Simulation summary

Task: estimate the DFT (r2SCAN) result for the (01-15) facet of Hf3CN (R3m).
Answer: surface energy 1.82 J/m^2

Q: What does hybrid DFT (HSE06) give for VFe5Al2 (R-3m)?
A: The calculated bandgap is 0.00 eV.

Task: estimate the hybrid DFT (HSE06) result for Mn5B6 (Cmmm) (spin-polarized, FM).
Answer: calculated bandgap 0.00 eV

Task: estimate the DFT (r2SCAN) result for BaSr6 (P-1).
Answer: elastic constant C45 2.3 GPa, elastic constant C46 -2.7 GPa and elastic constant C56 -0.1 GPa